{"compound": "C26H36Br2N4O6", "space_group": "P-1, #2", "method": "r²SCAN+rVV10", "m* of holes at 11° from the a-axis [m_0]": 13, "hole effective mass at 16° from the normal to the ac plane [m_0]": 34}
{"compound": "Ca3BN3", "space_group": "P4/mmm, #123", "system": "La(Ca) defect, Wyck. 1a, frac. coords. 0 0 0, most defect-favoring growth limit", "method": "r²SCAN with HSE06 band edges", "remark": "further charges may be stable", "formation energy (charge +1, Fermi level at VBM) [eV]": -0.99}